Calculated properties

We ran r2SCAN with HSE06 band edges on the Na vacancy ($\mathrm{V_{Na}}$) in cubic sodium sulfide (remark: further charges may be stable) and found that its transition level above valence band (0/-1) is 1.30 eV and its transition level below conduction band (0/-1) is 2.23 eV.
When Ba$_{2}$WO$_{5}$ (space group Pca2$_{1}$) is calculated with DFT (r2SCAN) (remark: without LO-TO splitting), the highest zone-center phonon frequency is 926 cm⁻¹.